Simulation summary

We ran r²SCAN+U on NbMn3O8 (No. 9) and found that its hull distance is 82 meV atom⁻¹ and its density is 4.77 g/cm³.

We ran r²SCAN+U on U3MnK2O11 (No. 167) and found that its hull distance is 0.0 meV atom⁻¹ and its density is 6.82 g/cm³.